At the DFT (r2SCAN) level, Na2GeIr2S6 (No. 12) shows a quadrupole coupling size (Ge) of 29.0 MHz and a highest NQR line (Ge) of 4.75 MHz.
At the DFT (r2SCAN) level, GaSb4F13 (No. 82) shows a mean Bader basin volume (Ga) of 24.3 Å³, a mean Bader basin volume (Sb) of 17.8 Å³ and a mean Bader basin volume (F) of 14.8 Å³.